When RhNi<sub>4</sub>Hf [F-43m] is calculated with r2SCAN meta-GGA, the Curie temperature T<sub>C</sub> is 247 K, the mean-field critical temperature is 321 K, the paramagnetic Curie temperature θ<sub>p</sub> is 321 K and the bandwidth of spin-wave excitations is 612 meV.
When Rh<sub>2</sub>Ni<sub>7</sub>Y<sub>3</sub> [R-3m] is calculated with r2SCAN meta-GGA, the Curie temperature T<sub>C</sub> is 230 K, the mean-field critical temperature is 324 K, the paramagnetic Curie temperature θ<sub>p</sub> is 304 K and the bandwidth of spin-wave excitations is 642 meV.
We ran r2SCAN meta-GGA on Fe<sub>2</sub>NiSr<sub>3</sub>O<sub>9</sub> [P-3m1] and found that its Curie temperature T<sub>C</sub> is 682 K, its mean-field critical temperature is 819 K, its paramagnetic Curie temperature θ<sub>p</sub> is 819 K and its bandwidth of spin-wave excitations is 174 meV.